Calculated properties

Compound	Space group	Functional	Result
hexagonal Rh7B3	P63mc, No. 186	r²SCAN	ω_p 2.48 eV; RMS Fermi velocity 1.68 ×10⁵ m/s; resistivity–mean free path product (ρλ) 14.5 ×10⁻¹⁶ Ω m²; lowest plasma frequency ω_p 2.48 eV; highest plasma frequency ω_p in any direction 2.48 eV; resistivity × MFP along the best axis 14.0 ×10⁻¹⁶ Ω m²
tetragonal WRhPt6	I4/mmm, No. 139	r²SCAN	ω_p 4.11 eV; RMS Fermi velocity 2.95 ×10⁵ m/s; resistivity–mean free path product (ρλ) 10.3 ×10⁻¹⁶ Ω m²; lowest plasma frequency ω_p 3.51 eV; highest plasma frequency ω_p in any direction 4.38 eV; resistivity × MFP along the best axis 9.20 ×10⁻¹⁶ Ω m²
cubic In3SeS3	I-43m, No. 217	r²SCAN	ω_p 3.01 eV; RMS Fermi velocity 5.66 ×10⁵ m/s; resistivity–mean free path product (ρλ) 32.4 ×10⁻¹⁶ Ω m²
HfMoCo4	F-43m	r²SCAN	ω_p 2.64 eV; RMS Fermi velocity 1.94 ×10⁵ m/s; resistivity–mean free path product (ρλ) 14.7 ×10⁻¹⁶ Ω m²; spin polarization of the current -47 %
tetragonal Sr3Ag2In	P4/mmm, No. 123	r²SCAN	ω_p 4.46 eV; RMS Fermi velocity 6.10 ×10⁵ m/s; resistivity–mean free path product (ρλ) 17.8 ×10⁻¹⁶ Ω m²; lowest plasma frequency ω_p 3.47 eV; highest plasma frequency ω_p in any direction 4.89 eV; resistivity × MFP along the best axis 14.5 ×10⁻¹⁶ Ω m²
trigonal BiFeSbO6	P312, No. 149	r²SCAN+U	ω_p 1.94 eV; RMS Fermi velocity 3.60 ×10⁵ m/s; resistivity–mean free path product (ρλ) 51.1 ×10⁻¹⁶ Ω m²; lowest plasma frequency ω_p 1.80 eV; highest plasma frequency ω_p in any direction 2.19 eV; resistivity × MFP along the best axis 41.0 ×10⁻¹⁶ Ω m²
monoclinic AgBiO(AsO4)	C2/c, No. 15	r²SCAN	ω_p 1.30 eV; RMS Fermi velocity 2.52 ×10⁵ m/s; resistivity–mean free path product (ρλ) 88.7 ×10⁻¹⁶ Ω m²; lowest plasma frequency ω_p 0.43 eV; highest plasma frequency ω_p in any direction 2.12 eV; resistivity × MFP along the best axis 35.6 ×10⁻¹⁶ Ω m²
hexagonal Mg2RuGe	P63/mmc, No. 194	r²SCAN	ω_p 4.89 eV; RMS Fermi velocity 5.48 ×10⁵ m/s; resistivity–mean free path product (ρλ) 12.4 ×10⁻¹⁶ Ω m²; lowest plasma frequency ω_p 3.26 eV; highest plasma frequency ω_p in any direction 5.53 eV; resistivity × MFP along the best axis 10.9 ×10⁻¹⁶ Ω m²
orthorhombic Ca2Mg5Zn4	Immm, No. 71	r²SCAN	ω_p 4.60 eV; RMS Fermi velocity 6.34 ×10⁵ m/s; resistivity–mean free path product (ρλ) 15.8 ×10⁻¹⁶ Ω m²; lowest plasma frequency ω_p 4.08 eV; highest plasma frequency ω_p in any direction 4.90 eV; resistivity × MFP along the best axis 14.1 ×10⁻¹⁶ Ω m²
cubic CaNi4In	F-43m, No. 216	r²SCAN	ω_p 3.44 eV; RMS Fermi velocity 3.26 ×10⁵ m/s; resistivity–mean free path product (ρλ) 14.6 ×10⁻¹⁶ Ω m²; spin polarization of the current -21 %
hexagonal RuIrB2	P-6m2, No. 187	r²SCAN	ω_p 5.69 eV; RMS Fermi velocity 6.53 ×10⁵ m/s; resistivity–mean free path product (ρλ) 10.4 ×10⁻¹⁶ Ω m²; lowest plasma frequency ω_p 3.37 eV; highest plasma frequency ω_p in any direction 6.55 eV; resistivity × MFP along the best axis 7.89 ×10⁻¹⁶ Ω m²
tetragonal Ca8Bi5P	I-4, No. 82	r²SCAN+rVV10	ω_p 1.89 eV; RMS Fermi velocity 2.55 ×10⁵ m/s; resistivity–mean free path product (ρλ) 39.6 ×10⁻¹⁶ Ω m²; lowest plasma frequency ω_p 1.80 eV; highest plasma frequency ω_p in any direction 1.94 eV; resistivity × MFP along the best axis 36.5 ×10⁻¹⁶ Ω m²
cubic MgHfAuZn	F-43m, No. 216	r²SCAN	ω_p 5.40 eV; RMS Fermi velocity 7.51 ×10⁵ m/s; resistivity–mean free path product (ρλ) 13.0 ×10⁻¹⁶ Ω m²
monoclinic Y4Mg7Si6	C2/m, No. 12	r²SCAN	ω_p 2.35 eV; RMS Fermi velocity 3.41 ×10⁵ m/s; resistivity–mean free path product (ρλ) 33.4 ×10⁻¹⁶ Ω m²; lowest plasma frequency ω_p 1.71 eV; highest plasma frequency ω_p in any direction 3.01 eV; resistivity × MFP along the best axis 22.6 ×10⁻¹⁶ Ω m²
tetragonal LaRh2Ge2	P4/nmm, No. 129	r²SCAN	ω_p 4.11 eV; RMS Fermi velocity 4.57 ×10⁵ m/s; resistivity–mean free path product (ρλ) 14.0 ×10⁻¹⁶ Ω m²; lowest plasma frequency ω_p 2.25 eV; highest plasma frequency ω_p in any direction 4.77 eV; resistivity × MFP along the best axis 10.4 ×10⁻¹⁶ Ω m²
TiOsGe	Ima2	r²SCAN	ω_p 1.57 eV; RMS Fermi velocity 2.28 ×10⁵ m/s; resistivity–mean free path product (ρλ) 50.7 ×10⁻¹⁶ Ω m²; lowest plasma frequency ω_p 1.19 eV; highest plasma frequency ω_p in any direction 2.05 eV; resistivity × MFP along the best axis 31.1 ×10⁻¹⁶ Ω m²
monoclinic Ca2Pd6Ge	C2/m, No. 12	r²SCAN	ω_p 3.58 eV; RMS Fermi velocity 5.88 ×10⁵ m/s; resistivity–mean free path product (ρλ) 23.4 ×10⁻¹⁶ Ω m²; lowest plasma frequency ω_p 3.24 eV; highest plasma frequency ω_p in any direction 4.16 eV; resistivity × MFP along the best axis 17.6 ×10⁻¹⁶ Ω m²
orthorhombic Ca5Au6Zn	Immm, No. 71	r²SCAN	ω_p 4.36 eV; RMS Fermi velocity 5.62 ×10⁵ m/s; resistivity–mean free path product (ρλ) 16.1 ×10⁻¹⁶ Ω m²; lowest plasma frequency ω_p 3.79 eV; highest plasma frequency ω_p in any direction 5.19 eV; resistivity × MFP along the best axis 12.4 ×10⁻¹⁶ Ω m²
orthorhombic Ca2Zn5Ga	Cmcm, No. 63	r²SCAN	ω_p 4.09 eV; RMS Fermi velocity 5.10 ×10⁵ m/s; resistivity–mean free path product (ρλ) 16.3 ×10⁻¹⁶ Ω m²; lowest plasma frequency ω_p 3.33 eV; highest plasma frequency ω_p in any direction 4.72 eV; resistivity × MFP along the best axis 12.5 ×10⁻¹⁶ Ω m²
cubic Y4MnGa12	Im-3m, No. 229	r²SCAN	ω_p 3.97 eV; RMS Fermi velocity 6.84 ×10⁵ m/s; resistivity–mean free path product (ρλ) 22.7 ×10⁻¹⁶ Ω m²; spin polarization of the current -2 %
orthorhombic Ca2AgGa5	Cmcm, No. 63	r²SCAN	ω_p 3.84 eV; RMS Fermi velocity 5.80 ×10⁵ m/s; resistivity–mean free path product (ρλ) 20.7 ×10⁻¹⁶ Ω m²; lowest plasma frequency ω_p 2.62 eV; highest plasma frequency ω_p in any direction 4.75 eV; resistivity × MFP along the best axis 13.8 ×10⁻¹⁶ Ω m²
trigonal La3Se2S	P-3m1, No. 164	r²SCAN+rVV10	ω_p 4.73 eV; RMS Fermi velocity 6.27 ×10⁵ m/s; resistivity–mean free path product (ρλ) 14.8 ×10⁻¹⁶ Ω m²; lowest plasma frequency ω_p 4.63 eV; highest plasma frequency ω_p in any direction 4.93 eV; resistivity × MFP along the best axis 14.1 ×10⁻¹⁶ Ω m²
monoclinic Ta2Ru3Pt2	C2/m, No. 12	r²SCAN	ω_p 3.98 eV; RMS Fermi velocity 3.79 ×10⁵ m/s; resistivity–mean free path product (ρλ) 12.8 ×10⁻¹⁶ Ω m²; lowest plasma frequency ω_p 3.44 eV; highest plasma frequency ω_p in any direction 4.40 eV; resistivity × MFP along the best axis 10.9 ×10⁻¹⁶ Ω m²
orthorhombic Mg3Cu	Pnma, No. 62	r²SCAN	ω_p 5.30 eV; RMS Fermi velocity 7.61 ×10⁵ m/s; resistivity–mean free path product (ρλ) 14.3 ×10⁻¹⁶ Ω m²; lowest plasma frequency ω_p 4.58 eV; highest plasma frequency ω_p in any direction 5.92 eV; resistivity × MFP along the best axis 12.2 ×10⁻¹⁶ Ω m²
tetragonal VNi9Ga2	P4/mmm, No. 123	r²SCAN	ω_p 2.37 eV; RMS Fermi velocity 2.07 ×10⁵ m/s; resistivity–mean free path product (ρλ) 23.2 ×10⁻¹⁶ Ω m²; lowest plasma frequency ω_p 2.12 eV; highest plasma frequency ω_p in any direction 2.49 eV; resistivity × MFP along the best axis 21.1 ×10⁻¹⁶ Ω m²
tetragonal BaCu2Ge2	P4/nmm, No. 129	r²SCAN	ω_p 5.02 eV; RMS Fermi velocity 6.55 ×10⁵ m/s; resistivity–mean free path product (ρλ) 13.1 ×10⁻¹⁶ Ω m²; lowest plasma frequency ω_p 3.38 eV; highest plasma frequency ω_p in any direction 5.67 eV; resistivity × MFP along the best axis 10.4 ×10⁻¹⁶ Ω m²
tetragonal NdCoGe3	I4mm, No. 107	r²SCAN	ω_p 3.48 eV; RMS Fermi velocity 4.98 ×10⁵ m/s; resistivity–mean free path product (ρλ) 21.3 ×10⁻¹⁶ Ω m²; lowest plasma frequency ω_p 3.43 eV; highest plasma frequency ω_p in any direction 3.50 eV; resistivity × MFP along the best axis 19.3 ×10⁻¹⁶ Ω m²
orthorhombic LaMgNiZn2	Imm2, No. 44	r²SCAN	ω_p 5.17 eV; RMS Fermi velocity 5.69 ×10⁵ m/s; resistivity–mean free path product (ρλ) 10.8 ×10⁻¹⁶ Ω m²; lowest plasma frequency ω_p 4.74 eV; highest plasma frequency ω_p in any direction 5.43 eV; resistivity × MFP along the best axis 9.71 ×10⁻¹⁶ Ω m²
Mn3Co	P-1	r²SCAN	ω_p 1.91 eV; RMS Fermi velocity 1.86 ×10⁵ m/s; resistivity–mean free path product (ρλ) 26.8 ×10⁻¹⁶ Ω m²; lowest plasma frequency ω_p 1.32 eV; highest plasma frequency ω_p in any direction 2.68 eV; resistivity × MFP along the best axis 14.3 ×10⁻¹⁶ Ω m²
hexagonal Sc3RuIn3Si2	P-62m, No. 189	r²SCAN	ω_p 2.43 eV; RMS Fermi velocity 3.78 ×10⁵ m/s; resistivity–mean free path product (ρλ) 33.2 ×10⁻¹⁶ Ω m²; lowest plasma frequency ω_p 2.31 eV; highest plasma frequency ω_p in any direction 2.67 eV; resistivity × MFP along the best axis 26.0 ×10⁻¹⁶ Ω m²
rhombohedral YZrP2	R-3m, No. 166	r²SCAN	ω_p 4.97 eV; RMS Fermi velocity 7.03 ×10⁵ m/s; resistivity–mean free path product (ρλ) 14.7 ×10⁻¹⁶ Ω m²; lowest plasma frequency ω_p 4.85 eV; highest plasma frequency ω_p in any direction 5.03 eV; resistivity × MFP along the best axis 14.5 ×10⁻¹⁶ Ω m²
orthorhombic Zr2IrAu	Amm2, No. 38	r²SCAN	ω_p 3.47 eV; RMS Fermi velocity 3.97 ×10⁵ m/s; resistivity–mean free path product (ρλ) 17.5 ×10⁻¹⁶ Ω m²; lowest plasma frequency ω_p 3.17 eV; highest plasma frequency ω_p in any direction 3.75 eV; resistivity × MFP along the best axis 14.8 ×10⁻¹⁶ Ω m²